Nb2W3 (space group I4/mmm) by DFT-r2SCAN → ΔE_H2O* (r2SCAN) -0.75 eV, ΔE_NH3* (r2SCAN) -1.05 eV, adsorption energy of H2O relative to that of NH3 at the r²SCAN level 0.307 eV